DFT results

[DFT (r2SCAN)] RhSbS [Pca21]: atomic volume = 18.6 Å3/atom
[DFT (r2SCAN)] DyCu₃Ga₂ [#191]: elastic stiffness constant C11 = 169 GPa, elastic stiffness constant C12 = 78.5 GPa, elastic stiffness constant C13 = 79.8 GPa, elastic stiffness constant C33 = 225 GPa, elastic stiffness constant C44 = 66.3 GPa